1. chalcopyrite In0.5Al0.5As: HSE06 with spin–orbit coupling undoped conductivity over relaxation time (a, 900 K) 0.00023 ×10¹⁸ per Ω m s, undoped conductivity over relaxation time (c, 900 K) 0.00023 ×10¹⁸ per Ω m s
2. ordered GeTe0.5Se0.5 (Pm): HSE06 with spin–orbit coupling undoped conductivity over relaxation time (300 K) 0.082 ×10¹⁸ per Ω m s, undoped conductivity over relaxation time (600 K) 0.76 ×10¹⁸ per Ω m s, undoped conductivity over relaxation time (900 K) 2.4 ×10¹⁸ per Ω m s
3. ZnYGe (P63/mmc): r2SCAN with spin–orbit coupling (remark: The undoped crystal's own electrons and holes change the coefficient by 10 μV/K or more up to 10²¹ per cm³ at 300 K, up to 10²¹ at 600 K and up to 10²¹ at 900 K, and the second set's often at heavier doping and lower temperature too. Those values, of which some even have their sign reversed, hang on the overlap, and on giving electrons and holes the same relaxation time. r2SCAN can close a real gap. HSE06 gives these bands no gap) undoped conductivity over relaxation time (a, 300 K) 180 ×10¹⁸ per Ω m s, undoped conductivity over relaxation time (a, 600 K) 180 ×10¹⁸ per Ω m s, undoped conductivity over relaxation time (a, 900 K) 180 ×10¹⁸ per Ω m s, undoped conductivity over relaxation time (c, 300 K) 92 ×10¹⁸ per Ω m s, undoped conductivity over relaxation time (c, 600 K) 92 ×10¹⁸ per Ω m s, undoped conductivity over relaxation time (c, 900 K) 91 ×10¹⁸ per Ω m s
4. Ba2TeSe (Pmmn): r2SCAN with spin–orbit coupling undoped conductivity over relaxation time (900 K) 0.00012 ×10¹⁸ per Ω m s
5. In3Ru (P42/mnm): r2SCAN with spin–orbit coupling (remark: The undoped crystal's own electrons and holes change the coefficient by 10 μV/K or more up to 10¹⁹ per cm³ at 600 K and up to 10²⁰ at 900 K, and the second set's often at heavier doping and lower temperature too. Those values hang on the gap, and on giving electrons and holes the same relaxation time. HSE06 gives these bands a gap of 0.56 eV) undoped conductivity over relaxation time (300 K) 0.0020 ×10¹⁸ per Ω m s, undoped conductivity over relaxation time (600 K) 0.27 ×10¹⁸ per Ω m s, undoped conductivity over relaxation time (900 K) 1.6 ×10¹⁸ per Ω m s
6. Bi2Ge2Se5 (P-3m1): HSE06 with spin–orbit coupling undoped conductivity over relaxation time (a, 300 K) 0.00052 ×10¹⁸ per Ω m s, undoped conductivity over relaxation time (a, 600 K) 0.090 ×10¹⁸ per Ω m s, undoped conductivity over relaxation time (a, 900 K) 0.68 ×10¹⁸ per Ω m s, undoped conductivity over relaxation time (c, 300 K) 0.00026 ×10¹⁸ per Ω m s, undoped conductivity over relaxation time (c, 600 K) 0.047 ×10¹⁸ per Ω m s, undoped conductivity over relaxation time (c, 900 K) 0.32 ×10¹⁸ per Ω m s
7. Bi2Ge3Se6 (R3m): HSE06 with spin–orbit coupling undoped conductivity over relaxation time (300 K) 31 ×10¹⁸ per Ω m s, undoped conductivity over relaxation time (600 K) 32 ×10¹⁸ per Ω m s, undoped conductivity over relaxation time (900 K) 32 ×10¹⁸ per Ω m s
8. AgThPO (P4/nmm): r2SCAN with spin–orbit coupling (remark: The undoped crystal's own electrons and holes change the coefficient by 10 μV/K or more up to 10¹⁸ per cm³ at 300 K, up to 10¹⁹ at 600 K and up to 10¹⁹ at 900 K, and the second set's often at heavier doping and lower temperature too. Those values hang on the gap, and on giving electrons and holes the same relaxation time. r2SCAN usually makes a gap too narrow. HSE06 gives these bands a gap of 0.30 eV) undoped conductivity over relaxation time (a, 300 K) 0.19 ×10¹⁸ per Ω m s, undoped conductivity over relaxation time (a, 600 K) 1.1 ×10¹⁸ per Ω m s, undoped conductivity over relaxation time (a, 900 K) 2.7 ×10¹⁸ per Ω m s, undoped conductivity over relaxation time (c, 300 K) 0.046 ×10¹⁸ per Ω m s, undoped conductivity over relaxation time (c, 600 K) 0.29 ×10¹⁸ per Ω m s, undoped conductivity over relaxation time (c, 900 K) 0.67 ×10¹⁸ per Ω m s
9. ZnCu2SiTeS3 (Cm): r2SCAN with spin–orbit coupling (remark: The undoped crystal's own electrons and holes change the coefficient by 10 μV/K or more up to 10¹⁸ per cm³ at 900 K, and the second set's often at heavier doping and lower temperature too. Those values hang on the gap, and on giving electrons and holes the same relaxation time. r2SCAN usually makes a gap too narrow. HSE06 gives these bands a gap of 1.84 eV) undoped conductivity over relaxation time (best conducting, 600 K) 0.00015 ×10¹⁸ per Ω m s, undoped conductivity over relaxation time (best conducting, 900 K) 0.013 ×10¹⁸ per Ω m s, undoped conductivity over relaxation time (second, 600 K) 7.2e-05 ×10¹⁸ per Ω m s, undoped conductivity over relaxation time (second, 900 K) 0.0055 ×10¹⁸ per Ω m s, undoped conductivity over relaxation time (third, 600 K) 5.2e-05 ×10¹⁸ per Ω m s, undoped conductivity over relaxation time (third, 900 K) 0.0039 ×10¹⁸ per Ω m s